Within GGA-PBE, Ge2 Hf1 Ti1 [Cmmm] is found to have a cell volume of 141.2 Å³ and a number of atoms in the cell of 8.

MnGaPaO5 [C2/c] was studied in r2SCAN+U, where its cell volume (32 atoms) equals 378.2 Å³ and its volume per atom equals 11.82 Å³.

Fe3Co2Pd [P-3m1] was studied in MACE-MPA-0 (machine-learned potential), where its cell volume (6 atoms) equals 75.03 Å³.

zinc-blende ZnS was studied in Stillinger-Weber (force field), where its cell volume equals 158.0 Å³ and its number of atoms in the cell equals 8.

LiZnAuSn [F-43m] was studied in r2SCAN+D3(BJ), where its cell volume equals 272.6 Å³ and its number of atoms in the cell equals 16.

Within GGA-PBE, KSn [Cmcm] is found to have a cell volume (8 atoms) of 337.9 Å³.

Bi7 Ni4 O24 P1 [Pmm2] was studied in r2SCAN+U, where its cell volume equals 434.9 Å³ and its number of atoms in the cell equals 36.

CaPbCdO2ICl [Cm] was studied in r2SCAN meta-GGA, where its cell volume equals 326.6 Å³ and its number of formula units Z equals 2.